Calculated properties

monoclinic Mg2TaN3 in P21/c, monoclinic
functional: DFT (PBEsol)
magnetic moment: 0.00 μ_B/atom

rhombohedral NiRh4Ge2 in R-3m, rhombohedral
functional: r2SCAN meta-GGA
magnetic moment: 0.24 μ_B/atom

cubic La32SiN31 in Pm-3m, cubic
functional: r2SCAN meta-GGA
magnetic moment: 0.00 μ_B/atom

tetragonal ScFeC2 in P4/nmm, tetragonal
functional: r2SCAN meta-GGA
magnetic moment: 0.00 μ_B/atom

monoclinic CaCuP2O7 in P21/c, monoclinic
functional: r2SCAN+rVV10
remark: in its own antiferromagnetic order
magnetic moment: 0.00 μ_B/atom

MnRuPt6 in Fm-3m
functional: DFT (PBEsol)
magnetic moment: 0.00 μ_B/atom

rhombohedral NiRuF6 in R-3, rhombohedral
functional: r2SCAN+U
magnetic moment: 0.00 μ_B/atom

Mn5Si3-type Y5Si3
functional: r2SCAN meta-GGA
magnetic moment: 0.00 μ_B/atom

orthorhombic PtCoRh3Ni3 in Pmm2, orthorhombic
functional: DFT (PBEsol)
magnetic moment: 0.58 μ_B/atom

triclinic SrPb2CrF8 in P-1, triclinic
functional: r2SCAN+U
magnetic moment: 0.33 μ_B/atom

cubic YVO3 in Pm-3m, cubic
functional: v2-sregTM
remark: doubtful
magnetic moment: 0.35 μ_B/atom

PtPd4Bi, (010) film, about 8 Å thick (on the ordered crystal's own axes), with Ni for the outermost Pd
functional: r2SCAN meta-GGA
magnetic moment: 0.31 μ_B/atom

monoclinic LaOSe in P21/c, monoclinic
functional: r2SCAN meta-GGA
magnetic moment: 0.00 μ_B/atom

Hf4Fe3Rh in P4/mmm
functional: HSE12s
magnetic moment: 0.74 μ_B/atom

tetragonal Sr2Mn2OTe2F2 in I4/mmm, tetragonal, -0.5% uniaxial deformation along [110]
functional: EV93
magnetic moment: 0.00 μ_B/atom

Li3PrSb2 in P-3m1
functional: DFT-LDA
magnetic moment: 0.37 μ_B/atom